Q: What does DFT-r2SCAN give for ReBa<sub>2</sub>RbO<sub>6</sub> [No. 14]?
A: The electron occupation of the 2p subshell per oxygen atom is 5.1 and the oxygen 2p band centre (filled states only, valence band top at zero) is -1.88 eV.

Q: What does DFT-r2SCAN give for Ir<sub>4</sub>MgSc<sub>3</sub> [No. 166]?
A: The L* is 79, the CIELAB a* is 0.00, the colour coordinate b* is 19 and the CIELAB chroma is 19.

Task: estimate the r²SCAN+U result for NiWO<sub>9</sub>P<sub>2</sub> [No. 62].
Answer: electron DOS effective mass 7.1 m_0, N<sub>C</sub> (300 K) 4.7e+20 per cm³, energy offset of the next same-spin conduction band 0.00 eV, energy of the opposite-spin conduction band minimum above the CBM 0.04 eV, effective hole mass 5.0 m_0 and hole DOS effective mass 4.1 m_0

Task: estimate the DFT-r2SCAN result for Cu<sub>8</sub>Se<sub>3</sub>S<sub>3</sub> [No. 166].
Answer: average net Bader charge per Cu atom 0.54 e, average net Bader charge per Se atom -0.60 e and average net Bader charge per S atom -0.84 e

Q: What does DFT-r2SCAN give for RhTiGe [No. 46]?
A: The ħω_p is 1.60 eV, the rms band velocity at the Fermi level is 1.50 ×10⁵ m/s, the product of resistivity and mean free path is 31.7 ×10⁻¹⁶ Ω m², the lowest Drude plasma frequency is 1.16 eV, the maximum plasma frequency is 2.12 eV and the ρλ product along the best axis is 19.2 ×10⁻¹⁶ Ω m².

Task: estimate the RPA+ on HSE06's orbitals result for Cu migration by the interstitial mechanism in MgO (rock-salt, charge +1) (remark: this method missed its lab check).
Answer: activation energy for 3D migration 0.30 eV

When ZnSiP2 (I-42d) is measured, the refractive index is 3.06 (at 900 nm, in the basal plane, 300 K) and the size of the birefringence is 0.007 (at 2066 nm, 300 K).
Q: What does RPBE give for chalcopyrite zinc silicon diphosphide [No. 122] (remark: of the electrons alone, at long wavelengths)?
A: The RI is 3.22 and the birefringence is 0.0216.

Q: What does PET-MAD-S 1.6 (machine-learned potential) give for Al<sub>4</sub>CdAs<sub>4</sub>S [No. 160]?
A: The lowest zone-centre optic mode frequency (negative when imaginary) is 41.03 cm⁻¹, the average lattice thermal conductivity at 300 K is 20.16 W/(m K), the lattice thermal conductivity perpendicular to the c axis at 300 K is 26.13 W/(m K) and the average lattice thermal conductivity of the isotopically pure crystal at 300 K is 20.46 W/(m K).

Q: What does DFT-r2SCAN give for Zn<sub>2</sub>AgCu<sub>2</sub> [No. 12]?
A: The L* is 89, the CIELAB a* is 6, the colour coordinate b* is 22 and the CIELAB chroma is 23.

Task: estimate the DFT-r2SCAN result for Al<sub>5</sub>Co<sub>6</sub>Fe [No. 65].
Answer: wavenumber shift per unit pressure of the highest-lying mode 3.8 cm-1/GPa, mode Grüneisen parameter of the highest-frequency phonon 1.65, lowest mode gamma of vibrations at 50 cm-1 or higher 1.46 and K<sub>0</sub> 180 GPa

Task: estimate the DFT-HSE06 result for LiBS<sub>2</sub>O<sub>8</sub> (001) [No. 7] (terminated by half a layer of O, with O, half a layer of O and S beneath, from the bulk band edges).
Answer: VBM depth below vacuum 10.9 eV

Task: estimate the DFT-r2SCAN result for ZrSc<sub>3</sub>Ag<sub>3</sub>Se<sub>8</sub> [No. 166].
Answer: Pugh's ratio B/G 3.56, compressional wave velocity 3.76 km/s, shear wave velocity 1.70 km/s, mean sound velocity v<sub>m</sub> 1.92 km/s, Debye temperature 200 K and κ<sub>L</sub>,min 0.49 W/(m K)